DFT results

Formula & Symmetry & Theory & Heat capacity at constant volume (50 K) [J/(mol K)] & Heat capacity at constant volume (100 K) [J/(mol K)] & Heat capacity at constant volume (200 K) [J/(mol K)] & Heat capacity at constant volume (298 K) [J/(mol K)] & Heat capacity at constant volume (600 K) [J/(mol K)] & Heat capacity at constant volume (1000 K) [J/(mol K)] \\
\hline
YIn2AlS6 & C2/c & r2SCAN+rVV10 & 62 & 130 & 200 & 224 & 243 & 247 \\